orthorhombic Ba₂PdSn₃ [Fmmm] was studied in r2SCAN (remark: metallic, and in good metals electrons carry most of the heat), where its bulk/shear modulus ratio equals 1.90, its longitudinal acoustic velocity equals 3.44 km/s, its transverse acoustic velocity equals 1.91 km/s, its Debye-averaged speed of sound equals 2.13 km/s, its Debye temperature equals 197 K and its minimum lattice thermal conductivity equals 0.39 W/m-K.
Within r2SCAN, monoclinic Na₂PdRh₂Se₆ [C2/m] is found to have a m_n* at 6° to the bc-plane normal of 0.49 m0, a m_e* (6° from [001]) of 0.53 m0 and an effective mass of electrons along the crystallographic b axis of 0.55 m0.
rhombohedral Rb₄HoTm₃Se₈ [R3̄m] was studied in r2SCAN+rVV10, where its effective mass of electrons in the (001) plane equals 0.46 m0 and its effective electron mass in the c direction equals 0.67 m0.
rhombohedral lead zirconate (PbZrO₃) [R3̄] was studied in HSE06+D3, where its calculated minimum direct energy gap equals 4.62 eV, its volumetric mass density equals 7.14 g/cc and its decomposition energy ΔE_d (compound minus competing phases) equals 91 meV/atom. As measured, PbZrO3 (Pbam) has a density of 8.3 g/cm³.
Within r2SCAN, rhombohedral Ta₁₁Au₂C₉ [R3m] is found to have a G-modulus of 146.1 GPa and a modulus of elasticity in tension of 373 GPa.
Within PBEsol, orthorhombic ordered AlP₀.₅Sb₀.₅ [Pmc2₁] (biaxial ε_∥ = -0.5%, (001) plane) is found to have a wavenumber of the lowest-lying optical phonon at the Brillouin zone centre (negative if imaginary) of 49.19 cm-1, a directionally averaged lattice thermal conductivity κ_L at 300 K of 24.04 W/m-K and an average κ_L at 300 K (isotopically pure) of 24.34 W/m-K.
Within r2SCAN, Sc3ZrAs4 [Pm-3m] is found to have a ΔE_f of -1.53 eV atom⁻¹.
Within r2SCAN with HSE06 band edges, Mg on Al's site in Ca3Al2Si3O12 [Ia-3d] (remark: further charges may be stable) is found to have a FWHM at 300 K of the luminescence from electron capture by a centre of charge 0 of 0.77 eV.
Rh2Ni4In2BC [I4/mmm] was studied in PBEsol+DMFT, where its highest long-lived on-site d-electron moment in the paramagnetic (PM) phase equals 0.081 μB, its maximum equal-time d-shell moment equals 1.210 μB and its quasiparticle mass enhancement 1/Z equals 1.237.
Within r2SCAN+SOC, monoclinic Rb₃InSi₅O₁₂(OH)₂ [Cc] is found to have a valence-band spin splitting of 0.00 meV and a spin splitting Δ_CB of 0.00 meV.
Cmcm TaB(010) on an Amm2 BaTiO₃(100) substrate was studied in r2SCAN+rVV10, where its closest atomic contact across the interface equals 2.01 Å and its interfacial dipole energy equals 0.28 eV.
Within HSEsol, orthorhombic V₂ReCuAs₂ [Imma] is found to have a mean density of states in a window of roughly ±0.4 eV centred on E_F of 0.344 states/eV per atom.
Within r2SCAN, Sc2MoRh9 [P4/mmm] is found to have a Bader volume averaged over Sc sites of 9.2 Å^3, a Bader volume averaged over Mo sites of 12.3 Å^3 and a Bader volume averaged over Rh sites of 16.0 Å^3.
rhombohedral CaZrN₂ [R3̄m] was studied in HSE06+SOC, where its S_undoped(900 K) with DOS scattering equals -294 uV/K.
Within HSE06+SOC, trigonal BiGeTe₃ [P3̄1m] is found to have a σ_aa/τ at zero doping and T = 300 K of 0.091 ×10¹⁸ per Ω m s, a σ_aa/τ at zero doping and T = 600 K of 0.66 ×10¹⁸ per Ω m s, a σ_aa/τ at zero doping and T = 900 K of 1.8 ×10¹⁸ per Ω m s, a c-axis electrical conductivity per relaxation time σ/τ of the undoped material at 300 K of 0.040 ×10¹⁸ per Ω m s, a c-axis electrical conductivity per relaxation time σ/τ of the undoped material at 600 K of 0.25 ×10¹⁸ per Ω m s and a c-axis electrical conductivity per relaxation time σ/τ of the undoped material at 900 K of 0.75 ×10¹⁸ per Ω m s.
Conduction electrons in monoclinic CaTiSi₂O₇ [C2] was studied in r2SCAN+SOC (remark: The electrons are so heavy that they may hop rather than move in bands, which the calculation assumes), where its S (600 K, doping 1e+18 cm⁻³) equals -849 uV/K, its S (600 K, doping 1e+19 cm⁻³) equals -651 uV/K, its S (600 K, doping 1e+20 cm⁻³) equals -453 uV/K and its S (600 K, doping 1e+21 cm⁻³) equals -257 uV/K.
tetragonal BaRuN [P4₂/mmc] was studied in PBEsol, where its volume per atom equals 20.2 Å^3/atom.
Within r2SCAN, orthorhombic BaSr₂Ge₄ [Immm] is found to have an average imaginary part of the interband relative permittivity (800–2500 nm) of 14.
Within r2SCAN, tetragonal Sc₅TiAg₄ [P4/mmm] is found to have a net magnetization of 0.00 μB/atom.
monoclinic Zr₄MnNiP₂ [Pm] was studied in r2SCAN, where its bulk modulus B equals 142 GPa.
Within r2SCAN, Y2ScAgO [P4/mmm] is found to have a PDOS(E_F) of yttrium 4d orbitals per eV per atom of Y of 1.13, a PDOS(E_F) of scandium 3d orbitals per eV per atom of Sc of 1.23, a PDOS(E_F) of silver 4d orbitals per eV per atom of Ag of 0.13 and a PDOS(E_F) of oxygen 2p orbitals per eV per atom of O of 0.024.
Zr2ZnN [Cmcm] was studied in r2SCAN, where its elongation of the equilibrium crystal shape equals 1.05, its flatness of the crystal's equilibrium form equals 1.08, its area fraction of the dominant facet family in the Wulff shape equals 33 %, its average surface energy γ_avg of the Wulff particle equals 1.77 J/m2, its E_form (5 nm NP) equals -0.926 eV atom⁻¹ and its sphericity of the Wulff shape equals 0.92.
Within r2SCAN, In2GeTe4 [C2/m] is found to have a mean density of states in a window of roughly ±0.2 eV centred on E_F of 0.158 states/eV per atom.
P42/mbc PdSe(110) on P42/mnm MgF2(110) was studied in r2SCAN+rVV10 with HSE06 band edges, where its valence band offset ΔE_v (positive if lower in MgF₂) equals 5.07 eV and its conduction band offset ΔE_c (positive if lower in MgF₂) equals -3.65 eV.
orthorhombic TbBS₃ [Pna2₁] was studied in r2SCAN, where its C44 equals 42.8 GPa, its C55 equals 41.5 GPa and its C66 equals 38.0 GPa.
Within mBEEF, rhombohedral FrKI₂ [R3̄m] is found to have a harmonic average of the effective mass of holes over crystal directions of 1.402 m0.
BaP4O11 [P21/c] was studied in r2SCAN, where its effective electron mass in the c direction equals 0.58 m0, its effective mass of electrons along the crystallographic b axis equals 0.59 m0 and its electron effective mass perpendicular to the bc plane equals 0.63 m0.
tetragonal K₂ZnCl₂Br₂ [I4/mmm] was studied in PET-OMat-S (machine-learned potential), where its Hill shear modulus equals 7.74 GPa, its VRH Young's modulus equals 20.26 GPa, its stiffness matrix element C11 equals 30.63 GPa, its stiffness matrix element C12 equals 9.44 GPa, its stiffness matrix element C13 equals 12.09 GPa and its stiffness matrix element C33 equals 31.18 GPa.
Within r2SCAN, trigonal Y₆NiSi₂S₁₄ [P3] (calculated at 300 K) is found to have a cubic-to-harmonic force ratio in percent at classical thermal displacements of 16, a percentage contribution of four-phonon processes to the scattering of heat-carrying phonons of 6 and a percentage of κ_lat carried by phonon coherences of 14.
Within HSE06, the Fᵢ–V_In center in bixbyite indium oxide [Ia3̄] (remark: v_In–F_i(0) can rearrange into a lower defect; the host may rearrange around v_In–F_i(0); v_In–F_i can rearrange into a lower defect; shallow levels aren't counted) is found to have a highest thermodynamically stable charge state of 0 e.
trigonal Zn₃Ga₄Al₂ [P3m1] was studied in r2SCAN, where its bare intraband plasma frequency ħω_p equals 9.63 eV, its lowest unscreened intraband plasma energy over electric-field directions equals 9.53 eV, its energy of the lowest plasmon mode equals 13.79 eV, its quasi-static Q_LSPR (−ε_1/ε_2) at 633 nm equals 3.3, its percentage of solar radiation absorbed by an opaque slab equals 7 % and its T_vis of a 10 nm film equals 9 %.
Within HSE06, Hᵢ in orthorhombic SrAg₂SiS₄ [I222] is found to have a (+/-) CTL above the VBM of 0.48 eV and a (+/-) CTL below the CBM of 1.23 eV.